DFT results

formula & symmetry & case & theory & remark & surface formation energy [J/m²] \\
\hline
orthorhombic TaTiW4 & Cmmm, No. 65 & (100) surface, t_film = 4.5 Å & EAM (force field) & - & 2.1 \\
Cu3PSe3S & Cm & (20-1) surface & r²SCAN & may be polar & 0.4 \\
La3Co2Ga3 & C2/m & (20-1) surface, ending in half a plane of La over LaGa & r²SCAN & - & 0.9 \\
rhombohedral Pt3Se2 & R32, No. 155 & (0001) surface & r²SCAN & perhaps lowered by a distortion & 0.6 \\
Sn4Ge4SeS7 & P21 & (10-2) surface & r2SCAN+rVV10 & - & 0.4 \\
monoclinic Ni5O6 & C2/m, No. 12 & (131) surface & r²SCAN & - & 1.1 \\
orthorhombic AlGa2Mn3 & Cmmm, No. 65 & (100) surface, t_film = 3.8 Å & r²SCAN & - & 1.3 \\
LaCu2Ga3 & P6/mmm & (10-10) surface & r²SCAN & - & 1.0 \\